First-principles data

* diamond-cubic Ge in Fd-3m, complex formed by Sn at a substitutional site and Sn at a substitutional site (Sn_Ge–Sn_Ge): HSE06 magnetic moment (q = 0) 0 μ_B
* InGaZnO4 in P2/m, complex formed by a substitutional Li impurity at the Zn site and a substitutional Al impurity at the Zn site (Li_Zn–Al_Zn), ordered mixed crystal: HSE06 magnetic moment (q = +1) 1 μ_B, magnetic moment (q = 0) 0 μ_B
* c-Si, complex formed by Sb at a substitutional site and Au at a substitutional site (Sb_Si–Au_Si): HSE06 (remark: another spin is within 0.1 eV) magnetic moment (q = 0) 2 μ_B
* monoclinic HfO2, complex formed by a substitutional Ti impurity at the Hf site and a substitutional N impurity at the O site (Ti_Hf–N_O): HSE06 (remark: the host may rearrange around N_O–Ti_Hf(+5)) magnetic moment (q = +5) 0 μ_B
* alpha-quartz SiO2 in P3_221, interstitial Na (Na_i): HSE06 (remark: the host may rearrange around Na_i(-1)) magnetic moment (q = -1) 0 μ_B
* θ-Al2O3, complex formed by an Al monovacancy and a substitutional Mg impurity at the Al site (V_Al–Mg_Al): HSE06 (remark: Mg_Al–v_Al(+2) can rearrange into a lower defect; the host may rearrange around Mg_Al–v_Al(+2); Mg_Al–v_Al can rearrange into a lower defect) magnetic moment (q = +2) 2 μ_B
* BN in F-43m, complex formed by a substitutional Mg impurity at the B site and a substitutional C impurity at the N site (Mg_B–C_N): HSE06 magnetic moment (q = +1) 1 μ_B, magnetic moment (q = 0) 0 μ_B, magnetic moment (q = -1) 1 μ_B, magnetic moment (q = -2) 0 μ_B
* zircon (ZrSiO4), complex formed by interstitial H and a substitutional P impurity at the Si site (H_i–P_Si): HSE06 magnetic moment (q = +2) 0 μ_B, magnetic moment (q = 0) 0 μ_B, magnetic moment (q = -2) 0 μ_B
* 4H-SiC in P6_3mc, complex formed by a substitutional N impurity at the C site and a substitutional N impurity at the C site (N_C–N_C): HSE06 (remark: N_C–N_C(+1) may not be converged) magnetic moment (q = +1) 1 μ_B
* monoclinic ZrO2, complex formed by a substitutional Si impurity at the Zr site and a substitutional C impurity at the O site (Si_Zr–C_O): HSE06 magnetic moment (q = +4) 0 μ_B, magnetic moment (q = +3) 1 μ_B, magnetic moment (q = +2) 0 μ_B, magnetic moment (q = -2) 0 μ_B
* hexagonal GeO2, substitutional Mg impurity at the Ge site (Mg_Ge): HSE06 (remark: the host may rearrange around Mg_Ge(+2); another spin is within 0.1 eV) magnetic moment (q = +2) 4 μ_B